Crystal & Space group & Method & HSE06 bulk modulus [GPa] & G_HSE06 [GPa] & HSE06 Young's modulus [GPa] \\
\hline
Mg3WN4 (magnesium tungsten nitride) & Pmn2_1, No. 31 & DFT-HSE06 & 131 & 63 & 162 \\